Calculated properties

| Formula | Symmetry | Case | Theory | DOS near E_F (about ±0.2 eV) [states/eV per atom] |
|---|---|---|---|---|
| VSb2 | I4/mcm | on the lattice of FeSb2 | LDA | 0.829 |